Simulation summary

## K3Mg2CdH9 (P-3m1)
DFT-r2SCAN results
formation energy: -0.3 eV per atom

## Ti4IrAu (P4/mmm)
DFT-r2SCAN results
formation energy: -0.6 eV per atom

## As1 Sb3 Sn2 Zn2 (#5)
PET-OMat-S (machine-learned potential) results
formation energy: -0.1 eV per atom

## sodium vanadium oxide NaV₂O₅ (#59)
r2SCAN+rVV10 results
formation energy: -2.6 eV per atom

## Hf-Ti compound HfTi₂ (#63)
DFT-r2SCAN results
formation energy: 0.0 eV per atom

## Fe2Ta2O7 (C2/m)
r2SCAN+U results
formation energy: -2.5 eV per atom

## Ba-Bi compound BaBi₂ (#11)
BEEF-vdW results
formation energy: -0.7 eV per atom

## C₁₈H₁₈CoN₄O₆ (#2)
r2SCAN+rVV10 results
formation energy: -0.3 eV per atom

## strontium ruthenium zinc oxide Sr₂RuZnO₆ (#87)
r2SCAN+D3(BJ)-ATM results
formation energy: -2.1 eV per atom

## calcium tin oxide Ca₂SnO₄ (#64)
DFT-r2SCAN results
formation energy: -2.7 eV per atom

## WRhPt3 (C2/c)
DFT-r2SCAN results
formation energy: -0.2 eV per atom

## H1 Mg1 Se1 (#12)
r2SCAN+rVV10 results
formation energy: -0.9 eV per atom

## strontium manganese oxide SrMn₇O₈ (#156)
r2SCAN+U results
formation energy: -2.1 eV per atom

## Ba2Ag3Se2P2 (I4/mmm)
vdW-DF-cx results
formation energy: -0.6 eV per atom

## PbZnSe2 (C2/m)
PET-MAD-S 1.6 (machine-learned potential) results
formation energy: -0.5 eV per atom

## Pd-Pt compound PdPt₂ (#139)
DFT-r2SCAN results
formation energy: 0.0 eV per atom

## V-Ni-Cu compound VNi₁₂Cu₃ (#123)
DFT-r2SCAN results
formation energy: 0.0 eV per atom

## Y-Zn-Ag compound Y₃Zn₂Ag (#164)
DFT-r2SCAN results
formation energy: -0.4 eV per atom

## As2 La3 Se1 (#71)
r2SCAN+rVV10 results
formation energy: -2.0 eV per atom

## calcium rhodium gallium silicide CaRh₄Ga₂Si (#166)
DFT-r2SCAN results
formation energy: -0.7 eV per atom

## Ba5Mg4Zn (P4/mmm)
DFT-r2SCAN results
formation energy: -0.1 eV per atom

## scandium nickel copper boride ScNi₃CuB (#191)
DFT-r2SCAN results
formation energy: -0.4 eV per atom

## Sr-åkermanite (Sr₂MgSi₂O₇)
RPBE results
formation energy: -2.8 eV per atom
measured: formation enthalpy = -921.74 kcal/mol (298 K)

## silver gallium selenide Ag₃GaSe₃ (#14)
DFT-r2SCAN results
formation energy: -0.3 eV per atom